* MgSnSb2 (I-42d), Sn on Sb's site, in the growth that favours it most: r2SCAN+rVV10 with HSE06 band edges formation energy with the Fermi level at midgap 0.93 eV
* Cu2GaAlTe4 (I-4), F on Te's site, in the growth that favours it most: r2SCAN+rVV10 with HSE06 band edges formation energy with the Fermi level at midgap 2.62 eV
* zircon-type scandium phosphate, Sm incorporated on the Sc sublattice, in the growth limit that most favours this defect: r2SCAN with HSE06 band edges formation energy with the Fermi level at midgap 0.79 eV
* BiMg₂O₂(PO₄) (Pnma, orthorhombic), Sn incorporated on the Bi sublattice, in the growth limit that most favours this defect: r2SCAN with HSE06 band edges formation energy with the Fermi level at midgap 1.62 eV